First-principles data

formula, space group, method, static εr
CdHg2S3, Cc, r2SCAN and r2SCAN+rVV10, 17
Zn2HgSe3, Cc, r2SCAN and r2SCAN+rVV10, 13